First-principles data

* Bi2 Cd1 Sn1 (No. 122): r2SCAN+rVV10 Cd 4d partial density of states at the Fermi level per eV per Cd atom 0.002, Sn 5s partial density of states at the Fermi level per eV per Sn atom 0.007, Sn 5p partial density of states at the Fermi level per eV per Sn atom 0.014, Bi 6s partial density of states at the Fermi level per eV per Bi atom 0.002, Bi 6p partial density of states at the Fermi level per eV per Bi atom 0.062
* Fe3 Mn1 Pt1 (No. 107): GGA-PBEsol magnetic moment per atom 2.15 μB/atom
* anti-La2O3-type Mg3N2: r²SCAN average volume per atom 11.4 Å^3/atom
* Pd2Sn3 (P63/mmc), -4.5% biaxial strain in the (10-10) plane, other dimensions held: HSE06 calculated E_gap 0.00 eV
* F3 I1 (No. 36): DSH (remark: doubtful: the cell's symmetry or starting geometry may have kept it from a lower structure) calculated minimum direct band gap 5.117 eV
* Mn1 P1 Se3 (No. 148): r2SCAN+rVV10 principal EFG component Vzz at the Se site 44.5 ×10²¹ V/m², η of the EFG at Se 0.05
* Al3 As2 In3 Sb4 (No. 156), lattice parameters set to In3Al3P2Sb4 values: HSE06 calculated minimum direct band gap 0.190 eV
* La1 O9 Sb3 (No. 63), N substituting for O, Wyckoff position 8f (0, 0.16, 0.62): HSE06 charge-state transition level (0/-) referenced to the VBM 2.40 eV, charge-state transition level (0/-) under the CBM 1.11 eV
* Cs4 S4 Si1 (No. 137): r2SCAN+rVV10 hole effective mass mh* in the (001) plane 2.8 m₀, hole mass parallel to the c-axis 1.8 m₀
* Cd2 Pb1 S3 (No. 156): HSE06 (remark: doubtful) electron band mass 0.68 m₀
* Zr2Mn4Al3C3 (C2/c): r²SCAN ⟨q_Bader⟩(Zr) 1.65 e, ⟨q_Bader⟩(Mn) 0.38 e, ⟨q_Bader⟩(Al) -0.03 e, ⟨q_Bader⟩(C) -1.58 e
* Fe1 Mn1 Zr1 (No. 38), (302) face: r²SCAN surface formation energy 2.17 J/m2
* B3 Be4 Cs1 O9 (No. 62): r²SCAN (remark: without LO-TO splitting) highest Γ-point phonon frequency 1495 1/cm
* Bi2 Ca1 O4 (No. 43): r²SCAN (remark: has imaginary modes; without LO-TO splitting) highest Γ-point phonon frequency 558 1/cm
* Ba1 N10 Si7 (No. 7), P substituting for Si, Wyckoff site 2a, x = 0.42, y = 0.03, z = 0.34: DD-RSH-CAM charge-state transition level (+/-) referenced to the VBM 4.53 eV, charge-state transition level (+/-) under the CBM 1.77 eV
* CaCu2GaAl (P4/nmm): r²SCAN σ_abs/V for a small spherical nanoparticle in water at λ = 400–700 nm 29 μm²/μm³, σ_abs/V for a small spherical nanoparticle in water at λ = 700–1350 nm 3.3 μm²/μm³
* F4 Rb2 V1 (No. 139): r2SCAN+U magnetic moment per atom 0.00 μB/atom
* AgGaCr2O8·2H2O (No. 2): r²SCAN mh* at 23° from [110] 7.8 m₀, hole effective mass at 15° from the b axis 13 m₀, hole effective mass at 10° from the c* axis 42 m₀
* In3GaO6 (R-3), electrons: r2SCAN + SOC peak τ-scaled power factor σS²/τ at room temperature 1.9 ×10¹⁰ W/(m K² s), peak τ-scaled power factor σS²/τ at 600 K 5.2 ×10¹⁰ W/(m K² s), peak τ-scaled power factor σS²/τ at 900 K 9.4 ×10¹⁰ W/(m K² s)
* GeSiN2O (Cm): LDA (remark: doubtful: it includes the strain energy of another functional's geometry) enthalpy of formation -1.31 eV/atom
* Ge4 Zr5 (No. 193), neutral H interstitial defect, 36-atom cell, Zr-rich growth conditions: GGA-PBEsol formation energy E_f -0.13 eV
* Hf1 La2 Mg1 O6 (No. 14), mobile electrons: r2SCAN + SOC S (900 K, doping 1e+18 cm⁻³) -806 μV K⁻¹, S (900 K, doping 1e+19 cm⁻³) -607 μV K⁻¹, S (900 K, doping 1e+20 cm⁻³) -409 μV K⁻¹, S (900 K, doping 1e+21 cm⁻³) -209 μV K⁻¹
* indium arsenide/Ga0.3125Al0.6875Sb heterostructure (substrate: InAs(001)): HSE06 + SOC electron barrier from InAs into Ga0.3125Al0.6875Sb 1.362 eV, hole barrier from InAs into Ga0.3125Al0.6875Sb -0.363 eV, calculated energy gap of InAs 0.300 eV, calculated energy gap of Ga0.3125Al0.6875Sb 1.298 eV
* Br7 S1 Ta3 (No. 8), uniaxial [010] strain of +1.5%: r2SCAN+D3(BJ) calculated E_gap 1.00 eV